{"compound": "In3GaAl3P7", "space_group": "R3m", "system": "+1% biaxial strain in the (0001) plane", "method": "AM05", "calculated lowest direct band-gap energy E_dir [eV]": 1.117}
{"compound": "RbNaZnS2", "space_group": "C2/c", "method": "HSE06", "calculated lowest direct band-gap energy E_dir [eV]": 3.410, "harmonic mean of the directional hole effective masses [m_0]": 0.979}
{"compound": "dehydroxylated pyrophyllite (Al2Si4O11)", "system": "+1.5% biaxial strain in the (001) plane", "method": "r²SCAN+D3(BJ)", "calculated lowest direct band-gap energy E_dir [eV]": 4.874}
{"compound": "MgPbSnSe3", "space_group": "P3m1", "method": "HSE06", "calculated lowest direct band-gap energy E_dir [eV]": 0.684}
{"compound": "NiPbH6", "space_group": "R-3m", "system": "+2.4% biaxial strain in the (10-10) plane", "method": "MN15-L", "calculated lowest direct band-gap energy E_dir [eV]": 2.898}
{"compound": "zirconium triselenide", "space_group": "P2_1/m", "system": "+3% biaxial strain in the (001) plane", "method": "r²SCAN+D3(BJ)", "calculated lowest direct band-gap energy E_dir [eV]": 1.118}
{"compound": "SnSi2Ge2", "space_group": "Cm", "method": "HSE06", "calculated lowest direct band-gap energy E_dir [eV]": 1.064}
{"compound": "Ga2AlSbAs2", "space_group": "Cm", "method": "PBEsol", "calculated lowest direct band-gap energy E_dir [eV]": 0.521}
{"compound": "Ga3Se2S", "space_group": "P3m1", "system": "+1.5% biaxial strain in the (0001) plane", "method": "DD-RSH-CAM", "calculated lowest direct band-gap energy E_dir [eV]": 1.758}
{"compound": "MgCdTe2(11-20)", "space_group": "R3m", "system": "11.4 Å film", "method": "PBEsol", "calculated lowest direct band-gap energy E_dir [eV]": 1.780}
{"compound": "CsLuO2", "space_group": "P6_3/mmc", "method": "B3LYP", "calculated lowest direct band-gap energy E_dir [eV]": 4.841}
{"compound": "InGa4PAs4", "space_group": "R3m", "system": "at 6 GPa", "method": "evGW0@PBEsol", "calculated lowest direct band-gap energy E_dir [eV]": 1.369}
{"compound": "Al4Ge4Te3S", "space_group": "Pm", "method": "HSE06+D3(BJ)", "calculated lowest direct band-gap energy E_dir [eV]": 1.331}
{"compound": "LiAg2SbS4", "space_group": "I-4", "system": "+0.5% uniaxial strain along [110]", "method": "HSE06", "calculated lowest direct band-gap energy E_dir [eV]": 1.974, "E(ε) − E(0) [meV atom⁻¹]": 0.074, "stress along the uniaxial loading direction (positive for tension) [GPa]": 0.213}
{"compound": "SrHSCl", "space_group": "P6_3mc", "method": "DD-r²SCANH", "calculated lowest direct band-gap energy E_dir [eV]": 6.944}
{"compound": "calcium selenite", "space_group": "P2_1/c", "method": "GW (G0W0 from PBEsol)", "calculated lowest direct band-gap energy E_dir [eV]": 6.583}
{"compound": "InAl2Sb3", "space_group": "I-4m2", "method": "HSE06", "calculated lowest direct band-gap energy E_dir [eV]": 1.495}
{"compound": "cubic barium metatitanate", "method": "HISS", "calculated lowest direct band-gap energy E_dir [eV]": 4.040, "experimental value": "band gap = 3.41 eV (thermal gap from high-temperature equilibrium conductivity (above 600 C), conductivity minimum vs PO2)"}
{"compound": "CaOCl", "space_group": "C2/m", "method": "r²SCAN+D3(BJ)", "calculated lowest direct band-gap energy E_dir [eV]": 3.727}
{"compound": "NaLiCdO2", "space_group": "P3m1", "system": "+1.5% biaxial strain in the (11-20) plane", "method": "r²SCAN", "calculated lowest direct band-gap energy E_dir [eV]": 1.407}
{"compound": "Y2OS2", "space_group": "P4/nmm", "method": "r²SCAN+D3(BJ)", "remark": "doubtful: the gap is so narrow that the bands may be crossed or inverted", "calculated lowest direct band-gap energy E_dir [eV]": 0.113}
{"compound": "Ba2AuP", "space_group": "Fm-3m", "method": "HSE06", "calculated lowest direct band-gap energy E_dir [eV]": 1.325}
{"compound": "LiLuPtGe", "space_group": "F-43m", "method": "r²SCAN", "calculated lowest direct band-gap energy E_dir [eV]": 0.632}
{"compound": "K2TlAsBr6", "space_group": "R3", "system": "on the lattice of K2TlAsCl6", "method": "LDA", "calculated lowest direct band-gap energy E_dir [eV]": 1.237}